Computed values

r²SCAN gives B3N2P (Imm2) (-1.5% biaxial strain in the (100) plane, other dimensions held) an avg. NN distance rNN of 1.623 Å, a min. B–1NN distance of 1.574 Å and a longest B bond length in the first coordination shell of 1.657 Å.
r²SCAN gives BaSrPtO3 (C2/m) a B/G ratio of 2.01, a longitudinal sound velocity of 4.72 km s⁻¹, a shear wave velocity of 2.58 km s⁻¹, an average sound velocity of 2.88 km s⁻¹, a Debye temperature TD of 337 K and a κph,min of 0.85 W/m·K.
r²SCAN+U predicts that CrSnO(BO3) (Pnma) has a shortest B–O bond length of 1.37 Å, a shortest Cr–O bond length of 1.95 Å and a shortest Sn–O bond length of 2.21 Å.
PET-OMat-S (machine-learned potential) predicts that Nb2V3Ru3 (Cmmm) has a polycrystalline shear wave velocity of 3.189 km s⁻¹ and a ΘD (elastic) of 432.9 K.
r²SCAN predicts that monoclinic Cu2SiS3 (Cc) (remark: signs depend on the cell's orientation) has a piezoelectric stress constant (e11) of 0.14 C/m2, a piezoelectric stress constant (e12) of -0.05 C/m2, a piezoelectric stress constant (e13) of -0.03 C/m2, a piezoelectric stress constant (e15) of -0.05 C/m2, a piezoelectric stress constant (e24) of -0.06 C/m2 and a piezoelectric stress constant (e26) of -0.08 C/m2.
r²SCAN+SOC predicts that SrMgCu2Cd2 (P-3m1) has a density of states N(E) averaged over approximately EF ± 0.2 eV of 0.423 states/eV per atom.
r²SCAN+rVV10 gives an AgInGeS4(114) slab (I-4) a surface energy per unit area of 0.7 J/m2.
r²SCAN gives 27R-carborundum (-3% uniaxial strain along [1-100]) a lowest Γ-point phonon frequency excluding acoustic modes (imaginary reported as negative) of 101.4 cm-1.
r²SCAN predicts that MgZr2Fe (P4/mmm) has a shortest Zr–Fe bond length of 2.78 Å and a shortest Mg–Zr bond length of 3.15 Å.
r²SCAN gives FeNiSb4 (P2/m) a Fe spin moment magnitude (with SOC) of 1.45 μB.
r²SCAN predicts that Co5Si (P4/mmm) has a ρλ along the worst axis of 16.7 ×10⁻¹⁶ Ω m² and a spin polarization of the current of 42 %.
r²SCAN gives Cu2ScAlO4 (P-3m1) (at 600 K) a phononic part of the thermal conductivity of 8.0 W/m·K, a lattice thermal conductivity without isotope scattering of 8.1 W/m·K, a lattice thermal conductivity at a grain size of 100 nm of 6.0 W/m·K, a lattice component of thermal diffusivity of 2.4 mm²/s, a volumetric heat capacity at constant volume of 3.38 MJ/(m³ K) and a heat-capacity-weighted relative anharmonic linewidth (% of phonon frequency) of 5.2.
the Boltzmann equation for a metal (r²SCAN, scaled by Ziman's formula, with PBEsol's spin-orbit correction) gives La3Th2As5 (I4/mmm) (spin-orbit: if heavy) a phonon contribution to the resistivity at 77 K from Ziman's formula with the r2SCAN functional and any spin-orbit coupling (SOC) correction of 3.93 μΩ cm.
r²SCAN+U gives K3Fe(SO4)3 (R-3) a calculated direct band gap of 2.56 eV.
SevenNet-l3i5 (machine-learned potential) predicts that BaMg2S3 (Immm) has a polycrystalline shear modulus in the Voigt-Reuss-Hill approximation of 28.96 GPa, a Young's modulus (Voigt–Reuss–Hill average) of 73.46 GPa, a VRH Poisson's ratio of 0.268, a longitudinal wave velocity of the polycrystalline aggregate of 5.238 km s⁻¹, a polycrystalline shear wave velocity of 2.947 km s⁻¹ and a ΘD (elastic) of 341.2 K.
HSE06 + spin-orbit coupling gives mobile electrons in hexahydroborite (Ca[B(OH)4]2·2H2O) a thermopower at 900 K for a doping level of 1e+18 cm⁻³ of -559 μV K⁻¹, a thermopower at 900 K for a doping level of 1e+19 cm⁻³ of -362 μV K⁻¹ and a thermopower at 900 K for a doping level of 1e+20 cm⁻³ of -176 μV K⁻¹.
HSE06 + spin-orbit coupling predicts that hole transport in LiCa4B3N6 (Im-3m) has a maximum power factor divided by relaxation time at room temperature of 11 ×10¹⁰ W/(m K² s), a maximum power factor divided by relaxation time at 600 K of 30 ×10¹⁰ W/(m K² s) and a maximum power factor divided by relaxation time at 900 K of 51 ×10¹⁰ W/(m K² s).
HSE predicts that ZrPdAu4 (C2/m) has a calculated E_gap of 0.0 eV.
r²SCAN+U gives LiSrFeF6 (P21/c) an rms vibrational amplitude of lithium along a single axis at T = 298 K of 0.132 Å, an rms vibrational amplitude of strontium along a single axis at T = 298 K of 0.093 Å, an rms vibrational amplitude of iron along a single axis at T = 298 K of 0.089 Å and an rms vibrational amplitude of fluorine along a single axis at T = 298 K of 0.122 Å.
r²SCAN+rVV10 shifted to the HSE06 gap gives LiAgI2 (P3m1) a threshold energy for direct absorption of 1 per micrometer of 3.38 eV, a calculated optical absorption onset relative to Eg of 0.03 eV, a threshold energy for direct absorption of 10 per micrometer of 4.42 eV, a coefficient of direct absorption for 589 nm light of 0.00 per μm and a limiting efficiency of a 0.5-micrometre-thick solar cell based on the direct absorption spectrum of 1.7 %.
r²SCAN+rVV10 gives Cu3CdSbS5 (P63/mmc) a formation energy per atom of -0.2 eV atom⁻¹.
r²SCAN gives TaPt14Cu (P4/mmm) a main component Vzz of the EFG tensor at Ta of -5.07 ×10²¹ V/m², an asymmetry parameter of the electric field gradient at Ta of 0.00, a magnitude of the Ta quadrupole coupling constant of 389 MHz, a position of the highest-frequency peak in the tantalum NQR spectrum of 83.3 MHz, a main component Vzz of the EFG tensor at Cu of 1.02 ×10²¹ V/m² and an asymmetry parameter of the electric field gradient at Cu of 0.00.
r²SCAN gives Ge2ON2 (Imm2) an avg. Bader charge (Ge) of 2.28 e, an avg. Bader charge (O) of -1.29 e and an avg. Bader charge (N) of -1.63 e.
GGA-PBEsol predicts that Sr2CdO3 (Imm2) (remark: without LO-TO splitting) has a highest-frequency Γ mode without LO–TO splitting of 481 cm-1.